| crystal | symmetry | case | method | remark | result |
|---|---|---|---|---|---|
| monoclinic GdCrI6 | C2 | - | r2SCAN+U+rVV10 | - | energy of formation -1.1 eV/atom |
| orthorhombic Hf3Mn2Ru | Cmmm | - | r2SCAN | - | magnetisation 0.24 T; spin polarisation at Fermi level -47 % |
| monoclinic ordered Ga0.8Al0.2P0.6As0.4 | Cm | - | HISS | - | calculated widest gap near the Fermi level 2.385 eV; calculated gap between filled and empty levels 2.385 eV |
| rhombohedral K3B6O10Br | R3m | - | r2SCAN | - | energy of formation -2.5 eV/atom |
| SiO2(101) (P41212) covered by fcc Pt(111) | - | - | r2SCAN+rVV10 | - | shortest distance across 2.18 Å; interface dipole -2.03 eV |
| amorphous 58.4ZrO2·29.2HfO2·12.4Y2O3 | - | - | r2SCAN+rVV10 | a learned potential made the glass | density 6.399 g/cm³; Young's modulus 125.691 GPa; mean coordination of the cations 6.452; mean bond length 2.164 Å; formation energy -3.722 eV/atom |
| monoclinic Ba2GaSnAs | P21/m | mobile holes (h⁺) | HSE06+SOC | - | Seebeck coefficient at 900 K (doping 1e+18 per cm³) 50 μV/K; Seebeck coefficient at 900 K (doping 1e+19 per cm³) 85 μV/K; Seebeck coefficient at 900 K (doping 1e+20 per cm³) 138 μV/K; Seebeck coefficient at 900 K (doping 1e+21 per cm³) 43 μV/K |
| orthorhombic AuBiOTe | Cmme | under an applied pressure of 1.5 GPa | PBEsol | - | calculated band gap 0.0 eV |